DFT results

According to r2SCAN, NiY2Ca in P4/mmm has a volume of 28.0 Å³ per atom.
At the r2SCAN level, CaY2Au2AgIn3 in Imm2 shows a volume of 23.0 Å³ per atom.
According to r2SCAN, Pd3NiV2 in Pmm2 has a volume of 13.7 Å³ per atom.
According to r2SCAN, ZnPt3CaSr in R3m (under 20 GPa) has a volume of 16.8 Å³ per atom.
At the r2SCAN level, ordered Cd0.25Hg0.5Zn0.25Te in P-4m2 shows a volume of 33.6 Å³ per atom.
According to r2SCAN, RuZrCaO6 in P-31c has a volume of 13.2 Å³ per atom.
At the r2SCAN+rVV10 level, Sr4PBr5 in C2/m shows a volume of 34.8 Å³ per atom.
At the r2SCAN+rVV10 level, ordered Hg0.5Zn0.5Te in P-4m2 shows a volume of 31.2 Å³ per atom.